DFT results

r2SCAN meta-GGA predicts that Pd₂GdLaP₂O₂ (P4mm, tetragonal) has a net magnetic moment μ of 0.00 μB/atom. r2SCAN+U predicts that V₃ScRb₂F₁₂ (R3̄m, rhombohedral) has a net magnetic moment μ of 0.44 μB/atom.